DFT results

r²SCAN gives Hf$_3$Pd$_2$Zn in P4mm a resistivity times mean free path, ρλ (along c) of 25.97 10⁻¹⁶ Ω m².
PBEsol gives PtAlSi in P4/nmm a resistivity times mean free path, ρλ (along c) of 15.06 10⁻¹⁶ Ω m².
PBEsol gives RhPtNiAl$_3$ in P3m1 ((0001) plane strained biaxially by -4.5%, remaining dimensions unchanged) a resistivity times mean free path, ρλ (along c) of 8.096 10⁻¹⁶ Ω m², an energy relative to the unstrained cell of 87.63 meV/atom and a mean in-plane stress, positive in tension of -26.44 GPa.